Calculated properties

* Fe7AlB6 (P-1), element: Al: r²SCAN surface energy of the lowest termination of the easiest face 2.19 J/m², work function of the lowest termination of the easiest face 4.90 eV, share of Al in the easiest face as seen from above 17 %
* Cu9Al (Pmmn), element: Al: r²SCAN surface energy of the lowest termination of the easiest face 1.02 J/m²